| formula | space group | method | result |
|---|---|---|---|
| GaInS3 | R-3 | PET-MAD-S 1.6 (machine-learned potential) | volume of the conventional unit cell (hexagonal axes) 604.5 Å³; number of formula units Z 6; volume per atom 20.15 Å³ |
| In5GaP6 | P31m, trigonal | DFT (PBE) | volume of the conventional unit cell (12 atoms) 305.0 Å³ |
| half-Heusler ScAuSn | - | r²SCAN+rVV10 | volume of the conventional unit cell (12 atoms) 267.0 Å³ |
| Ta4Cr | R-3m, rhombohedral | OFR2 | volume of the conventional unit cell (hexagonal axes) 247.2 Å³; number of formula units Z 3; volume per atom 16.48 Å³ |